According to r2SCAN, orthorhombic Sr2NiPdIn4 (Amm2, orthorhombic) has a bare Drude plasma energy of 3.94 eV, a lowest principal unscreened plasma frequency of 3.46 eV, a lowest plasmon energy ħω_pl of 11.16 eV, a quasi-static Q_LSPR (−ε_1/ε_2) at 633 nm of 0.07, a percentage of solar radiation absorbed by an opaque slab of 41 % and a VLT (10 nm film) of 29 %.
At the r2SCAN level, TaFeNiRh (Pmmm) shows a bare Drude plasma energy of 3.88 eV, a lowest plasmon energy ħω_pl of 15.89 eV, a percentage of solar radiation absorbed by an opaque slab of 41 %, a VLT (10 nm film) of 10 %, a width of the hyperbolic region of 0.00 eV and a mean imaginary part of the interband dielectric function from 800 to 2500 nm of 28.
At the r2SCAN level, trigonal MgAuP (P3m1, trigonal) shows a bare Drude plasma energy of 3.95 eV, a lowest principal unscreened plasma frequency of 3.49 eV, a lowest plasmon energy ħω_pl of 14.92 eV, a threshold photon energy ħω_ib for interband absorption of 0.70 eV, a percentage of solar radiation absorbed by an opaque slab of 62 % and a VLT (10 nm film) of 60 %.
At the r2SCAN level, Ta5Mn4Ru (P4/mmm) shows a bare Drude plasma energy of 4.04 eV, a lowest principal unscreened plasma frequency of 3.40 eV, a lowest plasmon energy ħω_pl of 22.38 eV, a percentage of solar radiation absorbed by an opaque slab of 44 %, a VLT (10 nm film) of 12 % and a width of the hyperbolic region of 0.00 eV.
At the r2SCAN level, rhombohedral Nb3V3Rh2 (R32, rhombohedral) shows a bare Drude plasma energy of 3.63 eV, a lowest plasmon energy ħω_pl of 10.64 eV, a quasi-static Q_LSPR (−ε_1/ε_2) at 633 nm of 0.24, a percentage of solar radiation absorbed by an opaque slab of 32 %, a VLT (10 nm film) of 11 % and a width of the hyperbolic region of 0.00 eV.
At the r2SCAN level, tetragonal Y2RhGa8 (P4/mmm, tetragonal) shows a bare Drude plasma energy of 5.31 eV, a lowest principal unscreened plasma frequency of 3.73 eV, a lowest plasmon energy ħω_pl of 14.42 eV, a quasi-static Q_LSPR (−ε_1/ε_2) at 633 nm of 0.27, a percentage of solar radiation absorbed by an opaque slab of 34 % and a VLT (10 nm film) of 17 %.
At the r2SCAN level, orthorhombic La6YMg5 (Cmmm, orthorhombic) shows a bare Drude plasma energy of 2.29 eV, a lowest principal unscreened plasma frequency of 2.17 eV, a lowest plasmon energy ħω_pl of 10.37 eV, a quasi-static Q_LSPR (−ε_1/ε_2) at 633 nm of 0.49, a percentage of solar radiation absorbed by an opaque slab of 38 % and a VLT (10 nm film) of 29 %.
According to r2SCAN, hexagonal Ti5Ge3C (P63/mcm, hexagonal) has a bare Drude plasma energy of 2.65 eV, a lowest principal unscreened plasma frequency of 2.24 eV, a lowest plasmon energy ħω_pl of 18.56 eV, a percentage of solar radiation absorbed by an opaque slab of 48 %, a VLT (10 nm film) of 21 % and a width of the hyperbolic region of 0.00 eV.
At the r2SCAN+rVV10 level, orthorhombic Ca3Bi2O (Cmcm, orthorhombic) shows a bare Drude plasma energy of 4.99 eV, a lowest principal unscreened plasma frequency of 0.11 eV, a lowest plasmon energy ħω_pl of 2.63 eV, an above-plasmon transparency window width of 0.01 eV and a percentage of solar radiation absorbed by an opaque slab of 46 %.
At the r2SCAN level, orthorhombic rhodium diantimonide (Pnnm, orthorhombic) shows a bare Drude plasma energy of 3.36 eV, a lowest principal unscreened plasma frequency of 2.43 eV, a lowest plasmon energy ħω_pl of 17.96 eV, a percentage of solar radiation absorbed by an opaque slab of 52 %, a VLT (10 nm film) of 23 % and a width of the hyperbolic region of 0.37 eV.
According to r2SCAN, monoclinic Ni7Sb3 (C2/m, monoclinic) has a bare Drude plasma energy of 3.27 eV, a lowest principal unscreened plasma frequency of 2.73 eV, a lowest plasmon energy ħω_pl of 17.19 eV, a quasi-static Q_LSPR (−ε_1/ε_2) at 633 nm of 0.31, a percentage of solar radiation absorbed by an opaque slab of 40 % and a VLT (10 nm film) of 28 %.
According to r2SCAN, tetragonal SrIr4SnP2 (P4/mmm, tetragonal) has a bare Drude plasma energy of 3.57 eV, a lowest principal unscreened plasma frequency of 2.65 eV, a lowest plasmon energy ħω_pl of 18.59 eV, a percentage of solar radiation absorbed by an opaque slab of 49 %, a VLT (10 nm film) of 28 % and a width of the hyperbolic region of 0.03 eV.